First-principles data

| formula | symmetry | system | method | result |
|---|---|---|---|---|
| Hf2FeZn | P4/mmm | - | r2SCAN | V_zz(Zn) 0.35 ×10²¹ V/m²; Zn quadrupolar asymmetry parameter η_Q 0.00; magnitude of the Zn quadrupole coupling constant 1.05 MHz; highest nuclear quadrupole resonance frequency of zinc 0.314 MHz |
| Hf4Se | I-42d | (100) surface | r2SCAN | workfunction 3.21 eV |
| Ag1 Br4 Li1 Mg1 | Imma | - | r2SCAN+rVV10 shifted to the HSE06 gap | long-wavelength refractive index 1.87; high-frequency dielectric constant 3.50; n at 589 nm 1.91; long-wavelength birefringence 0.023; birefringence value (Δn) at λ = 589 nm 0.024; Abbe number V_d 30 |
| Ba2 Ir1 O6 Th1 | Fm3̄m | - | r2SCAN | avg. Bader vol. (Ba) 23.4 Å3; avg. Bader vol. (Th) 16.8 Å3; avg. Bader vol. (Ir) 11.9 Å3; avg. Bader vol. (O) 13.4 Å3 |